CdI2-type titanium ditelluride, Ti 2p core level, reference: titanium, in space group 194; r2SCAN meta-GGA; Fermi-referenced E_B: 454.64 eV; chemical shift of the core level: 0.84 eV; initial-state BE shift: 1.03 eV; screening correction to the initial-state core-level shift: -0.19 eV
sudovikovite (platinum diselenide), Se 3d5/2 core level; HSE06 hybrid DFT; Fermi-referenced E_B: 54.05 eV
τ-Ni20Hf3B6, Ni 2p core level, reference: NiAl, in space group 221; r2SCAN meta-GGA; Fermi-referenced E_B: 852.65 eV; chemical shift of the core level: -0.15 eV; initial-state BE shift: 0.05 eV; screening correction to the initial-state core-level shift: -0.20 eV
titanium silicon carbide (space group P6_3/mmc, no. 194), C 1s core level, reference: graphite, in space group 194; r2SCAN meta-GGA; Fermi-referenced E_B: 281.75 eV; chemical shift of the core level: -2.65 eV; initial-state BE shift: -1.38 eV; screening correction to the initial-state core-level shift: -1.27 eV